[DFT (r2SCAN)] HgCd₅O₆ [C2/m]: vibrational entropy at 50 K = 36 J/(mol K), vibrational entropy at 100 K = 115 J/(mol K), vibrational entropy at 200 K = 254 J/(mol K), vibrational entropy at 298 K = 356 J/(mol K), vibrational entropy at 600 K = 553 J/(mol K), vibrational entropy at 1000 K = 703 J/(mol K)
[DFT (r2SCAN)] gallium vanadate (GaVO₄) [Cmcm]: vibrational entropy at 50 K = 4.2 J/(mol K), vibrational entropy at 100 K = 19.8 J/(mol K), vibrational entropy at 200 K = 61.8 J/(mol K), vibrational entropy at 298 K = 100.2 J/(mol K), vibrational entropy at 600 K = 186.0 J/(mol K), vibrational entropy at 1000 K = 257.4 J/(mol K)
[r2SCAN+rVV10] RbAgSe₄ [P2₁2₁2₁]: vibrational entropy at 50 K = 57.6 J/(mol K), vibrational entropy at 100 K = 125.4 J/(mol K), vibrational entropy at 200 K = 215.4 J/(mol K), vibrational entropy at 298 K = 272.4 J/(mol K), vibrational entropy at 600 K = 375.6 J/(mol K), vibrational entropy at 1000 K = 451.2 J/(mol K)
[DFT (r2SCAN)] lacroixite (NaAl(PO₄)F): vibrational entropy at 50 K = 4.8 J/(mol K), vibrational entropy at 100 K = 22.4 J/(mol K), vibrational entropy at 200 K = 70.4 J/(mol K), vibrational entropy at 298 K = 116.8 J/(mol K), vibrational entropy at 600 K = 224.8 J/(mol K), vibrational entropy at 1000 K = 318.4 J/(mol K)
[DFT (r2SCAN)] Sr₂MnN₃ [P1̄]: vibrational entropy at 50 K = 10.8 J/(mol K), vibrational entropy at 100 K = 40.2 J/(mol K), vibrational entropy at 200 K = 95.4 J/(mol K), vibrational entropy at 298 K = 138.6 J/(mol K), vibrational entropy at 600 K = 229.8 J/(mol K), vibrational entropy at 1000 K = 303.0 J/(mol K)
[r2SCAN+U] manganosite (manganese monoxide) (MnO): vibrational entropy at 50 K = 2.0 J/(mol K), vibrational entropy at 100 K = 10.4 J/(mol K), vibrational entropy at 200 K = 30.0 J/(mol K), vibrational entropy at 298 K = 46.0 J/(mol K), vibrational entropy at 600 K = 78.2 J/(mol K), vibrational entropy at 1000 K = 103.0 J/(mol K); vs measured: standard entropy = 60.25 J/(mol K) (298 K)
[r2SCAN+U] Ca2CoReO6 [P21/c]: vibrational entropy at 50 K = 10 J/(mol K), vibrational entropy at 100 K = 46 J/(mol K), vibrational entropy at 200 K = 131 J/(mol K), vibrational entropy at 298 K = 203 J/(mol K), vibrational entropy at 600 K = 356 J/(mol K), vibrational entropy at 1000 K = 478 J/(mol K)
[r2SCAN+U] K₂Mn(SO₄)₂·2H₂O [P1̄]: vibrational entropy at 50 K = 34 J/(mol K), vibrational entropy at 100 K = 110 J/(mol K), vibrational entropy at 200 K = 243 J/(mol K), vibrational entropy at 298 K = 348 J/(mol K), vibrational entropy at 600 K = 581 J/(mol K), vibrational entropy at 1000 K = 787 J/(mol K)